Computed values

SOGGA11 run on ZrTe (#187), Cl substitutional on Te, 1 in 18 (remark: doubtful: it includes the strain energy of another functional's geometry) finished: ΔE_sub = 2.0 eV